Simulation summary

- CuPt-ordered InGaAs2: PET-OMAD-S (machine-learned potential) cell volume V (hexagonal axes) 306.2 Å³, number of formula units Z 3
- In3NbO4 (space group Imm2, No. 44): PBEsol conventional cell volume (16 atoms) 296.1 Å³, volume per atom 18.51 Å³